{"compound": "Al4TiO8", "space_group": "C2/m", "system": "Ti on Al's site, site 4i at 0.24 0 0.63, in the growth that favours it most", "method": "r2SCAN with HSE06 band edges", "remark": "further charges may be stable; Its formation energy is below zero at every Fermi level, so either the crystal takes up this defect in bulk, or a competing phase that would limit it isn't listed", "defect formation energy at the valence band maximum (q = +1) [eV]": -3.48}
{"compound": "Cu8ZnIn2", "space_group": "Immm", "method": "r²SCAN", "free-carrier plasma energy without interband screening [eV]": 7.49, "minimum unscreened plasma energy over polarizations [eV]": 6.59, "first (lowest) plasmon energy [eV]": 11.98, "−ε1/ε2 at 633 nm": 2.5, "solar absorptance of an opaque sample [%]": 20, "fraction of daylight transmitted by a 10-nm-thick film [%]": 42}
{"compound": "Ge2MnTe4", "space_group": "R-3m", "method": "rev-vdW-DF2", "net magnetization [μB per atom]": 0.4}
{"compound": "silver indium gallium oxide (Ag2InGaO4)", "space_group": "P-3m1", "system": "In vacancy, atomic chemical potentials pinned by the products of host decomposition", "method": "r2SCAN with HSE06 band edges", "remark": "further charges may be stable", "formation energy (EF = Eg/2) [eV]": 4.61}
{"compound": "vanadium beryllide (VBe12)", "space_group": "I4/mmm", "method": "r²SCAN", "zz component of the V electric-field-gradient tensor in its principal axis system [×10²¹ V/m²]": -3.80, "quadrupole asymmetry parameter for vanadium": 0.00, "V quadrupolar coupling constant CQ (absolute value) [MHz]": 4.78, "position of the highest-frequency peak in the vanadium NQR spectrum [MHz]": 1.02}
{"compound": "cesium potassium sodium iodide (Cs3K2NaI6)", "space_group": "C2/m", "method": "r2SCAN+rVV10", "distance to the convex hull [meV atom⁻¹]": 40, "cohesion energy [eV atom⁻¹]": 2.84, "calculated density [g/cc]": 3.69, "formation energy E_f calculated with spin–orbit coupling (SOC) [eV atom⁻¹]": -1.658}
{"compound": "magnesium yttrium selenide (MgY4Se7)", "space_group": "Cm", "method": "AM05", "harmonic mean of the directional hole effective masses [m₀]": 0.507}
{"compound": "AgPdRhO4", "space_group": "Imma", "method": "r²SCAN", "maximum polar LO phonon wavenumber [1/cm]": 609}
{"compound": "MgMoRu2 intermetallic", "space_group": "Fm-3m", "method": "r²SCAN", "g(EF) [per eV per atom]": 0.16}
{"compound": "magnesium zinc cobalt oxide (Mg14ZnCoO16)", "space_group": "P4/mmm", "system": "absolute temperature 300 K", "method": "r2SCAN+U", "frequency at 50% cumulative lattice thermal conductivity [1/cm]": 71, "frequency at 90% cumulative lattice thermal conductivity [1/cm]": 342}
{"compound": "iron cobalt gallium silicide (FeCoGaSi)", "space_group": "F-43m", "method": "PET-OMat-S (machine-learned potential)", "lowest zone-centre optic mode frequency (negative when imaginary) [1/cm]": 237.6}
{"compound": "lanthanum cadmium aluminum germanide (La3CdAl3Ge2)", "space_group": "P-62m", "method": "r²SCAN", "average volume per atom [Å³ per atom]": 24}
{"compound": "yttrium thallium bismuth selenide (YTl2BiSe4)", "space_group": "P2/m", "method": "r²SCAN", "formation energy per atom [eV atom⁻¹]": -1.1}
{"compound": "wurtzite copper(I) iodide", "space_group": "P63mc", "observed": "CuI (zincblende, F-43m): longitudinal speed of sound 2.797 km/s (single crystal, 300 K, Hill average of single-crystal constants, ultrasonic pulse), Debye temperature 181 K", "method": "r2SCAN+rVV10", "Pugh's ductility index (B/G)": 3.04, "longitudinal sound velocity [km s⁻¹]": 3.39, "transverse sound velocity [km s⁻¹]": 1.62, "average elastic wave velocity vm [km s⁻¹]": 1.82, "ΘD [K]": 181, "theoretical minimum κL [W m-1 K-1]": 0.41}
{"compound": "Mg2ZnAs2", "space_group": "Ibam", "method": "r²SCAN", "average volume per atom [Å³ per atom]": 20}
{"compound": "K2PbBr4", "space_group": "C2/m", "method": "PBEsol", "formation energy per atom [eV atom⁻¹]": -1.5}
{"compound": "CuNi intermetallic", "space_group": "P-3m1", "system": "SL with (m, n) = (4, 4)", "method": "vdW-DF", "net magnetization [μB per atom]": 0.3}
{"compound": "lithium hexafluoroplatinate(IV) (Li2PtF6)", "space_group": "P42/mnm", "system": "p-type conduction", "method": "HSE06+SOC", "remark": "The holes are so heavy that they may hop rather than move in bands, which the calculation assumes", "thermopower S with 1e+18 carriers/cm³ at 900 K [μV K⁻¹]": 859, "thermopower S with 1e+19 carriers/cm³ at 900 K [μV K⁻¹]": 661, "thermopower S with 1e+20 carriers/cm³ at 900 K [μV K⁻¹]": 462, "thermopower S with 1e+21 carriers/cm³ at 900 K [μV K⁻¹]": 260}
{"compound": "τ-boride Hf3Ni20B6", "method": "r²SCAN", "minimum Ni–B interatomic distance [Å]": 2.08, "minimum Hf–Ni interatomic distance [Å]": 2.49}
{"compound": "LaMg10Zn2 intermetallic", "space_group": "Fmmm", "method": "r²SCAN", "remark": "metallic, and in good metals electrons carry most of the heat", "Pugh's ductility index (B/G)": 1.34, "longitudinal sound velocity [km s⁻¹]": 5.51, "transverse sound velocity [km s⁻¹]": 3.37, "average elastic wave velocity vm [km s⁻¹]": 3.72, "ΘD [K]": 394, "theoretical minimum κL [W m-1 K-1]": 0.86}
{"compound": "SrZnSi2", "space_group": "Cmcm", "method": "r²SCAN", "Fermi-level DOS projected onto Sr 4d orbitals (per eV per Sr atom)": 0.25, "Fermi-level DOS projected onto Zn 3d orbitals (per eV per Zn atom)": 0.012, "Fermi-level DOS projected onto Si 3p orbitals (per eV per Si atom)": 0.28}
{"compound": "calcium actinium silver telluride (CaAcAgTe3)", "space_group": "P21/m", "system": "Zr replacing Ac", "method": "r2SCAN+rVV10 with HSE06 band edges", "ε(+1/0) − Ev [eV]": 1.08, "donor ionization energy (+1/0) [eV]": 0.39}
{"compound": "barium neodymium cobalt oxide (BaNd2CoO5)", "space_group": "Immm", "system": "(1 0 0) slab, BaNd2CoO5 termination above BaNd2CoO5", "method": "r2SCAN+U", "remark": "4f levels left out", "energy separation of unfilled surface states below the conduction-band bottom [eV]": 0.18, "isotropic part of the surface stress tensor (positive for tension) [N/m]": 0.8}
{"compound": "AlBiSe", "space_group": "P21/m", "method": "rVV10", "lowest zone-centre optic mode frequency (negative when imaginary) [1/cm]": 44.93}
{"compound": "bismuth chromium tin oxide (BiCrSnO6)", "space_group": "P42nm", "method": "r2SCAN+U shifted to the HSE06 gap", "calculated excess of the optical onset over the energy gap [eV]": 0.79, "E_onset (direct absorption, α = 10/μm) [eV]": 3.50, "direct contribution to the absorption coefficient at 589 nm [per μm]": 0.098, "η_max of an ideal 0.5 μm thick solar cell (direct transitions only) [%]": 9.5}
{"compound": "Sc2Pt4InAl intermetallic", "space_group": "P-3m1", "method": "r²SCAN", "avg. Bader charge (Sc) [e]": 1.73, "avg. Bader charge (Pt) [e]": -1.52, "avg. Bader charge (In) [e]": 0.71, "avg. Bader charge (Al) [e]": 1.91}
{"compound": "La3Si3Cl2", "space_group": "C2/m", "method": "r2SCAN+rVV10", "remark": "metallic, and in good metals electrons carry most of the heat", "Pugh's ductility index (B/G)": 1.75, "longitudinal sound velocity [km s⁻¹]": 4.98, "transverse sound velocity [km s⁻¹]": 2.84, "average elastic wave velocity vm [km s⁻¹]": 3.15, "ΘD [K]": 320, "theoretical minimum κL [W m-1 K-1]": 0.69}
{"compound": "NbPd2Al", "space_group": "P4/mmm", "method": "AM05", "N(E) within ~0.2 eV of EF [states/eV per atom]": 0.597, "mean magnitude of the group velocity on the Fermi surface [10⁵ m/s]": 4.711}
{"compound": "Bi2S2Te", "space_group": "C2/m", "system": "+0.75% strain applied along the [100] axis", "method": "rVV10", "remark": "doubtful: it relaxed to a cell whose proportions differ from the given one's by over 8%", "lowest zone-centre optic mode frequency (negative when imaginary) [1/cm]": 42.47}
{"compound": "Na3Tl3VBr8", "space_group": "R-3m", "method": "r2SCAN+U+rVV10", "formation energy per atom [eV atom⁻¹]": -1.3}
{"compound": "La3MnN5", "space_group": "I4/mcm", "method": "r²SCAN", "Bader volume averaged over La sites [Å³]": 18.4, "Bader volume averaged over Mn sites [Å³]": 7.6, "Bader volume averaged over N sites [Å³]": 13.9}
{"compound": "lithium palladium oxide (Li2PdO2)", "space_group": "Immm", "system": "O self-interstitial", "method": "r2SCAN with HSE06 band edges", "remark": "further charges may be stable", "unpaired electron number in the q = 0 state": 0.00, "unpaired electron number in the q = -1 state": 1}